Simulation summary

| compound | space group | case | functional | remark | result |
|---|---|---|---|---|---|
| SrGa4O7 | Pmn21 | - | r2SCAN meta-GGA | - | electron Fröhlich coupling constant 2.78; electron polaron binding energy E_p 116 meV; electron effective mass including polaronic renormalisation 0.63 mₑ; mean LO phonon frequency ω_LO 40 meV |
| Ba2CaP2O8 | C2/m, No. 12 | - | r2SCAN meta-GGA | - | average partial charge on barium by Bader partitioning 1.67 e; average partial charge on calcium by Bader partitioning 1.66 e; average partial charge on phosphorus by Bader partitioning 3.85 e; average partial charge on oxygen by Bader partitioning -1.59 e |
| PdRhMg2 | P4/mmm, No. 123 | - | r2SCAN meta-GGA | - | ε_2^inter(3 eV) 9.2; ε_2^inter(5 eV) 5.0 |
| Zn2MoO7Te | P2_1, No. 4 | nitrogen replacing oxygen, site 2a at 0.5 0.11 0.73 | r²SCAN with HSE06 band edges | - | trap level E_t − E_v (0/-) 1.69 eV; trap depth E_c − E_t (0/-) 3.11 eV |
| AlZnLa3S7 | P6_3, No. 173 | CB electrons | r²SCAN with spin–orbit coupling | - | S (900 K, doping 1e+18 cm⁻³) -700 μV K⁻¹; S (900 K, doping 1e+19 cm⁻³) -501 μV K⁻¹; S (900 K, doping 1e+20 cm⁻³) -304 μV K⁻¹; S (900 K, doping 1e+21 cm⁻³) -117 μV K⁻¹ |
| titanite (TiCaSiO5) | C2/c, No. 15 | - | DD-r²SCANH | - | difference between the lowest direct and fundamental band gaps (E_dir − E_g) in DD-r2SCANH 0.08 eV |
| cubic Dy2O3 | - | phosphorus replacing dysprosium, site 24d at 0.28 0 0.25 | r²SCAN with HSE06 band edges | further charges may be stable; 4f levels left out | trap level E_t − E_v (2+/0) 3.68 eV; trap depth E_c − E_t (2+/0) 1.80 eV |
| Ga3LaMg4 | P4/mmm, No. 123 | - | mBEEF | - | average volume per atom 22.2 A^3/atom |
| ordered Hg0.5Zn0.5Se | Cm, No. 8 | at 2 GPa | r2SCAN meta-GGA | - | maximum first-shell Hg–neighbour separation r_max 2.645 angstrom; dilatation ΔV/V -3.204 % |
| SnCd2As4 | Pnma, No. 62 | at 300 K | r²SCAN+rVV10 | - | single-grain lattice thermal conductivity κ_l (a axis, 100 nm grain) 1.0 W/mK; lattice contribution to the thermal conductivity along b within one grain of size 100 nm 1.8 W/mK; single-grain lattice thermal conductivity κ_l (c axis, 100 nm grain) 1.3 W/mK |
| Bi3Ni2Te | C2/m, No. 12 | - | r2SCAN meta-GGA | - | ε_2^inter(0.5 eV) 80; ε_2^inter(0.75 eV) 56; ε_2^inter(1 eV) 39; ε_2^inter(1.25 eV) 32; ε_2^inter(1.5 eV) 31; ε_2^inter(2 eV) 24 |
| CaSc2Pt3 | P4/mmm | - | r2SCAN meta-GGA | - | 11 component of the elastic stiffness tensor in Voigt notation 151 GPa; 12 component of the elastic stiffness tensor in Voigt notation 95.6 GPa; 13 component of the elastic stiffness tensor in Voigt notation 85.4 GPa; 33 component of the elastic stiffness tensor in Voigt notation 166 GPa; 44 component of the elastic stiffness tensor in Voigt notation 43.8 GPa; 66 component of the elastic stiffness tensor in Voigt notation 52.0 GPa |